DFT results

Crystal	Symmetry	Theory	Result
KAlO2	P6_3/mmc, no. 194	LDA	cell volume (8 atoms) 85.51 Å³
TiGaAl	I41/amd	PET-OMat-S (machine-learned potential)	cell volume V (24 atoms) 381.8 Å³
TaSe2	R-3m, no. 166	vdW-DF2	cell volume V (hexagonal axes, Z = 3) 231.5 Å³; volume per atom 25.72 Å³
ordered Cd0.5Zn0.5Se0.75Te0.25	C2, no. 5	HSE06	cell volume 437.4 Å³; number of atoms in the cell 16